C7H6Cl4N2O2 in Cc by r2SCAN+rVV10 shifted to the HSE06 gap → index of refraction along b at a wavelength of 589 nm 1.66, index of refraction at 589 nm along a principal axis tilted 22° from a 1.75, refractive index at 20° from [001] at a wavelength of 589 nm 1.96
Sr2GeO4 in Ama2, -2% biaxial strain in the (010) plane by r2SCAN0 → calculated minimum direct band gap 6.000 eV
Mo2Ni5Ir2 in P-1 by DFT-r2SCAN → reflectance (λ = 450 nm) 67 %, reflectance (λ = 550 nm) 65 %, reflectance (λ = 633 nm) 65 %, reflectance (λ = 650 nm) 65 %
HoPdBi in F-43m by DFT-r2SCAN → avg. Bader charge (Ho) 1.63 e, avg. Bader charge (Pd) -1.07 e, avg. Bader charge (Bi) -0.57 e
La3ScO6 in R-3 by DFT-r2SCAN → E_form -3.71 eV/atom
HfO2 in Pca21, As on Hf's site by r2SCAN with HSE06 band edges → luminescence band width at 300 K for capture of an electron by the defect with charge +1 0.90 eV
BaMn2AsP in I4mm by DFT-r2SCAN → rms displacement of P along c at 298 K 0.092 angstrom, u_rms of P perpendicular to c at 298 K 0.090 angstrom
Th2PtP2 in P6_3/mmc by DFT-r2SCAN → avg. Bader charge (Th) 1.89 e, avg. Bader charge (Pt) -1.09 e, avg. Bader charge (P) -1.35 e
Cu3O2Cl2 in P-1 by r2SCAN+rVV10 shifted to the HSE06 gap → refractive index extrapolated to infinite wavelength 2.27, ε∞ 5.17, n at 589 nm 2.46, Δn(λ → ∞) 0.336, birefringence (λ = 589 nm) 0.452, reciprocal dispersive power 7.3
yttrium dititanate (Y2Ti2O7) in C2/m by DFT-r2SCAN (remark: without LO-TO splitting) → top zone-centre optical mode 851 cm^-1
LiTi2N3 in Cmcm by DFT-r2SCAN → E_form -1.57 eV/atom
Sc2PSe in C2/m by DFT (LDA) → N(E) within ~0.4 eV of EF 0.364 states/eV per atom
CoPd3Au2Sn8 in Pm by AM05 → N(E) within ~0.4 eV of EF 0.425 states/eV per atom
RbSnSbSe3 in P2_1/m by r2SCAN+rVV10 → shortest Sn–Se distance 2.67 angstrom, shortest Sb–Se distance 2.72 angstrom, shortest Rb–Se distance 3.45 angstrom
ScPSe3S in P-1 by r2SCAN+rVV10 → formation energy relative to the convex hull 1 meV/atom, cohesive energy per atom 4.08 eV/atom, density 3.96 g cm⁻³
CdSe/ZnMgTe (Zn fraction 0.8125), coherently strained to (001)-oriented GaSb by HSE06+SOC → conduction band offset (Zn0.8125Mg0.1875Te relative to CdSe) 1.372 eV, valence band offset (CdSe relative to Zn0.8125Mg0.1875Te) -0.682 eV, calculated bandgap of CdSe 1.388 eV, calculated bandgap of Zn0.8125Mg0.1875Te 2.077 eV
MgZrPd4Zn2 in P4/mmm by DFT-r2SCAN → shear modulus G 27.3 GPa, Young modulus 76.9 GPa, Poisson's ratio ν 0.41, density 8.98 g cm⁻³, bulk modulus B 141 GPa, universal anisotropy index A^U 16
FeCr3(PO4)6 in P1 by r2SCAN+U → DOS at EF 0.21 per eV per atom
calcium fluosilicate (CaSiF6) in Fm-3m, valence-band holes by r2SCAN+SOC (remark: The holes are so heavy that they may hop rather than move in bands, which the calculation assumes) → 900 K Seebeck coefficient when doped to 1e+18 carriers per cubic centimeter 917 μV K⁻¹, 900 K Seebeck coefficient when doped to 1e+19 carriers per cubic centimeter 719 μV K⁻¹, 900 K Seebeck coefficient when doped to 1e+20 carriers per cubic centimeter 520 μV K⁻¹, 900 K Seebeck coefficient when doped to 1e+21 carriers per cubic centimeter 322 μV K⁻¹
SrHg(110) on a cubic CdS(110) substrate by r2SCAN+rVV10 with HSE06 band edges (remark: this method failed a lab check: a barrier's change between two metals on one substrate) → n-type barrier height 0.21 eV, p-type barrier height 1.90 eV
MgAlVO4 in Imma by DFT-HSE06 → ε∞ 3.58, refr. index 1.89, optical anisotropy Δn 0.083, below-gap reflectance 0.095, electronic polarizability αe 7.64 Å³ per formula unit
Cs2ThAu2Se4 in C2/m by DFT-r2SCAN → mean bond length between the Cs site and its 11 nearest neighbours 3.887 angstrom
Mo3Rh2Ni in P-6m2 by DFT-HSE06 → mean atomic volume 13.9 A^3/atom
Sr2Zn4Sn3Bi in P-4m2 by DFT-r2SCAN → electronic density of states N(EF) with SO coupling 0.20 per eV per atom